DFT results

According to r2SCAN, Hg2Mg2S3Te in Cm has a mean distance from the Mg site to its 4 nearest neighbours of 2.561 Å.